Within r2SCAN+D3(BJ), an ultrathin sheet of ordered GaTe0.5S0.5 (#12) (1 layer) is found to have an energy of cleavage of 0.23 J/m².
Within r2SCAN+U, Sr3CeFe2O9 (#164) is found to have a modulus of elasticity in shear of 71.2 GPa, an elastic modulus of 182 GPa, a Poisson's ratio of 0.28, a crystal density of 5.56 g/cc, a bulk modulus of 136 GPa and a universal anisotropy index A^U of 0.09.
Within r2SCAN+rVV10, SrCa2MgBr8 (#10) is found to have an effective mass of electrons of 0.47 m_0.
BaSn2F11 (#65) was studied in r²SCAN, where its 11 component of the elastic stiffness tensor in Voigt notation equals 109 GPa, its 12 component of the elastic stiffness tensor in Voigt notation equals 34.4 GPa, its 13 component of the elastic stiffness tensor in Voigt notation equals 19.5 GPa, its 22 component of the elastic stiffness tensor in Voigt notation equals 58.7 GPa, its 23 component of the elastic stiffness tensor in Voigt notation equals 32.5 GPa and its 33 component of the elastic stiffness tensor in Voigt notation equals 52.1 GPa.